First-principles data

According to r2SCAN, Cr₄MnRh₁₅ [P4/mmm] has a cell volume V of 272.2 Å³ and a number of formula units Z of 1.